{"compound": "PaSbH2", "space_group": "R-3m", "method": "r2SCAN", "unit cell volume (hexagonal axes, 12 atoms) [Å³]": 177.1}
{"compound": "perovskite SrMoO3", "space_group": "Pm-3m", "method": "r2SCAN", "volume of the unit cell [Å³]": 63.30, "number of atoms in the cell": 5, "volume per atom [Å³]": 12.66}
{"compound": "Ba2N", "space_group": "P4/nmm", "method": "PET-MAD-S 1.6 (machine-learned potential)", "volume of the conventional unit cell [Å³]": 265.7, "number of formula units Z": 2}
{"compound": "Ti2NbVN4", "space_group": "R3m", "method": "GFN1-xTB (tight binding)", "volume of the unit cell (hexagonal axes) [Å³]": 198.2, "number of formula units Z": 3}
{"compound": "Mg2LaTaO6", "space_group": "R3", "method": "MACE-MPA-0 (machine-learned potential)", "unit cell volume (hexagonal axes) [Å³]": 374.9, "number of formula units Z": 3}
{"compound": "BaNi2Cu2Au2ZnSn2", "space_group": "P-6m2", "method": "r2SCAN", "cell volume V (Z = 3) [Å³]": 546.0}
{"compound": "Cd5HgO6", "space_group": "C2/m", "method": "r2SCAN", "unit cell volume [Å³]": 321.8, "number of atoms in the cell": 24}
{"compound": "NdVO4", "space_group": "I41/amd", "method": "SCAN", "cell volume [Å³]": 345.8, "number of atoms in the cell": 24}